First-principles data

When Cu$_3$Au$_4$Ga$_2$ [No. 12] is calculated with DFT (r2SCAN), the density of electronic states at ε$_F$ is 0.29 per eV per atom.